We ran r2SCAN+rVV10 on tetragonal Fr2YbCl4 in I4/mmm, no. 139 and found that its in-plane (ab) hole effective mass is 36 m0. We ran r2SCAN meta-GGA on monoclinic Ag3Ga(PO4)2 in C2/m, no. 12 and found that its hole effective mass at 17° from the c* axis is 1.9 m0, its m_h* (17° from a) is 7.8 m0 and its hole eff. mass (b direction) is 13 m0. We ran r2SCAN meta-GGA on CuHgF4 in I4/mcm and found that its in-plane (ab) hole effective mass is 36 m0. When lucabindiite (KAs4O6Cl) is calculated with r2SCAN+rVV10, the in-plane (ab) hole effective mass is 2.4 m0 and the m*_h,∥c is 0.91 m0. When triclinic MnTi3Sb2(PO4)6 in P1, no. 1 is calculated with r2SCAN+U, the m*_h (8° off [011]) is 19 m0 and the m* of holes at 5° from the normal to (100) is 44 m0. When monoclinic PdAl2Cl8 in P21/c, no. 14 is calculated with r2SCAN+rVV10, the hole eff. mass (b direction) is 5.1 m0 and the m_h* (28° from a) is 17 m0. When monoclinic LiPdCl4 in P21/c, no. 14 is calculated with r2SCAN+rVV10, the hole eff. mass (b direction) is 12 m0, the m*_h (23° off [10−1]) is 22 m0 and the m*_h (12° off [101]) is 45 m0. When triclinic InGeTaS5 in P-1, no. 2 is calculated with r2SCAN meta-GGA, the effective hole mass along a direction 10 degrees from the crystallographic b axis is 0.86 m0, the m_h* (19° from a) is 1.2 m0 and the hole effective mass at 18° from the c* axis is 2.6 m0. We ran r2SCAN+rVV10 on TlCaSeCl in R3m and found that its in-plane (ab) hole effective mass is 1.6 m0 and its m*_h,∥c is 0.43 m0. When trigonal CuNiGaF6 in P-31c, no. 163 is calculated with r2SCAN+U, the in-plane (ab) hole effective mass is 25 m0 and the m*_h,∥c is 14 m0. When tetragonal Na3Sr2F7 in I4/mmm, no. 139 is calculated with r2SCAN meta-GGA, the in-plane (ab) hole effective mass is 8.9 m0. We ran r2SCAN+rVV10 on COS in R3m and found that its in-plane (ab) hole effective mass is 3.5 m0 and its m*_h,∥c is 4.3 m0. We ran r2SCAN meta-GGA on tetragonal LiSiBO4 in I-4, no. 82 and found that its in-plane (ab) hole effective mass is 3.0 m0 and its m*_h,∥c is 3.1 m0. We ran r2SCAN meta-GGA on monoclinic CsLaCdO3 in P21/m, no. 11 and found that its m* of holes at 15° from the normal to (100) is 2.8 m0, its hole eff. mass (b direction) is 7.2 m0 and its hole effective mass at 15 degrees from the crystallographic c direction is 13 m0. We ran r2SCAN meta-GGA on triclinic Ca4HfN4 in P-1, no. 2 and found that its m*_h (12° off [1−10]) is 1.6 m0, its m*_h (5° off [110]) is 2.7 m0 and its hole effective mass at 11° from the c* axis is 9.0 m0. When rhombohedral Tl2NiHfO6 in R3, no. 146 is calculated with r2SCAN+U, the in-plane (ab) hole effective mass is 2.5 m0 and the m*_h,∥c is 6.5 m0. We ran r2SCAN+U on Ac2MnIrO8 in P-1 and found that its hole eff. mass (b direction) is 0.75 m0 and its m*_h (18° off [101]) is 22 m0. We ran r2SCAN+rVV10 on rhombohedral SrAgSeBr in R-3m, no. 166 and found that its in-plane (ab) hole effective mass is 1.6 m0 and its m*_h,∥c is 16 m0. When monoclinic TiPN3 in C2/c, no. 15 is calculated with r2SCAN meta-GGA, the hole effective mass at 20 degrees from the crystallographic c direction is 0.73 m0, the hole eff. mass (b direction) is 1.2 m0 and the m* of holes at 20° from the normal to (100) is 1.9 m0. We ran r2SCAN meta-GGA on tetragonal Tl2GaPaF8 in I-4m2, no. 119 and found that its in-plane (ab) hole effective mass is 2.9 m0 and its m*_h,∥c is 1.8 m0. We ran r2SCAN+rVV10 on InCSO3F3 in P-1 and found that its m*_h (6° off [1−10]) is 3.0 m0, its m*_h (18° off [110]) is 8.7 m0 and its hole effective mass at 3° from the c* axis is 16 m0. When tetragonal KBr2F11 in I4/mcm, no. 140 is calculated with r2SCAN meta-GGA, the in-plane (ab) hole effective mass is 41 m0 and the m*_h,∥c is 38 m0. When LiPdGeO4 in Imma is calculated with r2SCAN meta-GGA, the hole eff. mass (b direction) is 3.7 m0, the hole effective mass along a is 4.6 m0 and the m*_h,∥c is 9.9 m0. We ran r2SCAN meta-GGA on monoclinic YAg3Sc2S6 in C2/m, no. 12 and found that its hole effective mass at 12 degrees from the crystallographic c direction is 0.48 m0, its hole eff. mass (b direction) is 1.2 m0 and its m* of holes at 12° from the normal to (100) is 4.0 m0. We ran r2SCAN meta-GGA on monoclinic NaAu2F7 in C2/c, no. 15 and found that its m* of holes at 10° from the normal to (100) is 21 m0, its hole eff. mass (b direction) is 24 m0 and its hole effective mass at 10 degrees from the crystallographic c direction is 32 m0. We ran r2SCAN+U+rVV10 on Rb5CrCl8 in Cmmm and found that its m*_h,∥c is 4.3 m0. We ran r2SCAN+rVV10 on monoclinic K2AgYCl6 in P21/c, no. 14 and found that its hole effective mass m_h* normal to the (001) plane is 1.3 m0, its hole eff. mass (b direction) is 5.6 m0 and its hole effective mass along a is 6.2 m0. We ran r2SCAN meta-GGA on orthorhombic AgMgPt2O6 in Cmmm, no. 65 and found that its hole eff. mass (b direction) is 1.9 m0, its hole effective mass along a is 4.3 m0 and its m*_h,∥c is 8.5 m0. When NaScVBr6 in P-31c is calculated with r2SCAN+U+rVV10, the in-plane (ab) hole effective mass is 11 m0 and the m*_h,∥c is 6.4 m0. We ran r2SCAN meta-GGA on trigonal BaSr2MgSi2O8 in P-3m1, no. 164 and found that its in-plane (ab) hole effective mass is 8.3 m0 and its m*_h,∥c is 1.8 m0. We ran r2SCAN+rVV10 on rhombohedral TlScIn2Br6 in R-3, no. 148 and found that its in-plane (ab) hole effective mass is 2.9 m0 and its m*_h,∥c is 12 m0. When Pr2Cu2O5 in Pbam is calculated with r2SCAN meta-GGA, the m*_h,∥c is 1.2 m0, the hole effective mass along a is 4.7 m0 and the hole eff. mass (b direction) is 5.5 m0.